DFT results

| Crystal | Symmetry | Theory | Result |
|---|---|---|---|
| LaNi2SbC | Cmcm | PBEsol+DMFT | maximum long-time d-shell magnetic moment in the paramagnetic phase 0.062 μB; maximum instantaneous local moment of a d shell 1.038 μB; m*/m_band 1.194 |
| Mn2AlZn | P4/mmm | PBEsol+DMFT | maximum long-time d-shell magnetic moment in the paramagnetic phase 2.874 μB; maximum instantaneous local moment of a d shell 3.178 μB |
| HfNbO4 | I-4m2 | PBEsol+DMFT | maximum long-time d-shell magnetic moment in the paramagnetic phase 0.622 μB; maximum instantaneous local moment of a d shell 1.489 μB; m*/m_band 1.813 |
| HfZr2VN4 | C2 | PBEsol+DMFT | maximum long-time d-shell magnetic moment in the paramagnetic phase 2.019 μB; maximum instantaneous local moment of a d shell 2.457 μB |